DFT results

Calculations on TiAgSn (P6₃/mmc) with r²SCAN yield an energy above hull (E_hull) of 169 meV/atom, a cohesive energy (E_coh) of 3.68 eV per atom, an electronic density of states at the Fermi level N(EF) of 0.45 per eV per atom, a bare Sommerfeld coefficient of 3.21 mJ/(mol K²), a ρ of 7.98 g/cm3 and a formation energy with SOC of -0.077 eV per atom.
Calculations on Ti₄RuBi₂ (I4/mcm) with r²SCAN yield an energy above hull (E_hull) of 84 meV/atom, a cohesive energy (E_coh) of 4.57 eV per atom, an electronic density of states at the Fermi level N(EF) of 0.47 per eV per atom, a bare Sommerfeld coefficient of 7.70 mJ/(mol K²), a ρ of 8.19 g/cm3 and a formation energy with SOC of -0.314 eV per atom.
Calculations on Ti₃Ni₂Cu (Cmmm) with r²SCAN yield an energy above hull (E_hull) of 74 meV/atom, a cohesive energy (E_coh) of 4.78 eV per atom, an electronic density of states at the Fermi level N(EF) of 1.03 per eV per atom, a bare Sommerfeld coefficient of 14.58 mJ/(mol K²) and a ρ of 6.54 g/cm3.
With r²SCAN, we obtain for Sc5MgP6 (C2/m) an energy above hull (E_hull) of 76 meV/atom, a cohesive energy (E_coh) of 4.97 eV per atom, an electronic density of states at the Fermi level N(EF) of 0.21 per eV per atom, a bare Sommerfeld coefficient of 5.9 mJ/(mol K²) and a ρ of 3.18 g/cm3.
Calculations on Y₈RhPd₂ (C2/m) with r²SCAN yield an energy above hull (E_hull) of 59 meV/atom, a cohesive energy (E_coh) of 4.71 eV per atom, an electronic density of states at the Fermi level N(EF) of 0.88 per eV per atom, a bare Sommerfeld coefficient of 23.0 mJ/(mol K²) and a ρ of 5.91 g/cm3.
Calculations on CrNi2Pt8 (C2/m) with r²SCAN yield an energy above hull (E_hull) of 32 meV/atom, a cohesive energy (E_coh) of 5.46 eV per atom, an electronic density of states at the Fermi level N(EF) of 0.87 per eV per atom, a bare Sommerfeld coefficient of 22.7 mJ/(mol K²), a ρ of 18.08 g/cm3 and a formation energy with SOC of -0.150 eV per atom.
Calculations on Sr4Cu6F19 (I23) with r²SCAN yield an energy above hull (E_hull) of 41 meV/atom, a cohesive energy (E_coh) of 4.40 eV per atom, an electronic density of states at the Fermi level N(EF) of 0.27 per eV per atom, a bare Sommerfeld coefficient of 18.6 mJ/(mol K²) and a ρ of 4.91 g/cm3.
With r²SCAN, we obtain for a-Co₅₇Fe₂₈B₁₅ (at.%) (remark: a learned potential made the glass) a vibrational entropy at 300 K of 3.16 k_B per atom and a zero-point vibrational energy of 45.6 meV/atom.
With PBEsol+DMFT, we obtain for TiAu2 (I4/mmm) (+1.2% biaxial strain in the (100) plane) an electronic heat capacity coefficient of 8.658 mJ/(mol K²).
Calculations on UNi₄Zn (F4̄3m) with r²SCAN yield an energy above hull (E_hull) of 0.0 meV/atom, a cohesive energy (E_coh) of 4.52 eV per atom, an electronic density of states at the Fermi level N(EF) of 1.06 per eV per atom, a bare Sommerfeld coefficient of 15.00 mJ/(mol K²), a ρ of 11.2 g/cm3 and a formation energy with SOC of -0.295 eV per atom.
Calculations on Sc₃MgN (Pm) with r²SCAN yield an energy above hull (E_hull) of 74 meV/atom, a cohesive energy (E_coh) of 4.54 eV per atom, an electronic density of states at the Fermi level N(EF) of 0.64 per eV per atom, a bare Sommerfeld coefficient of 7.50 mJ/(mol K²) and a ρ of 3.01 g/cm3.
Calculations on Ti₄Si₃GeTe₄ (I4̄2m) with PBEsol+DMFT yield an electronic heat capacity coefficient of 1.46 mJ/(mol K²).
With PBEsol, harmonic, we obtain for Li₂PbGeS₄ (I4̄2m) a PBEsol first phonon gap edge ratio (upper/lower, 1 if gapless) of 1.35, a ZPE (PBEsol) of 40.4 meV/atom and a PBEsol vibrational entropy S_vib at 298 K of 248.8 J/(mol K).
Calculations on NiAs-type NbS (P63/mmc) with PBEsol+DMFT yield an electronic heat capacity coefficient of 3.540 mJ/(mol K²).
With r2SCAN+U, we obtain for CaCoFeF₆ (P4₂nm) an isochoric molar heat capacity at 50 K of 37.8 J/(mol K), an isochoric molar heat capacity at 100 K of 97.2 J/(mol K), an isochoric molar heat capacity at 200 K of 167.4 J/(mol K), an isochoric molar heat capacity at 298 K of 194.4 J/(mol K), an isochoric molar heat capacity at 600 K of 216.0 J/(mol K) and an isochoric molar heat capacity at 1000 K of 221.4 J/(mol K).
With r²SCAN, we obtain for Mg₃Ag₄In₂Ga₂ (P3̄m1) an energy above hull (E_hull) of 62 meV/atom, a cohesive energy (E_coh) of 2.56 eV per atom, an electronic density of states at the Fermi level N(EF) of 0.33 per eV per atom, a bare Sommerfeld coefficient of 8.6 mJ/(mol K²) and a ρ of 6.56 g/cm3.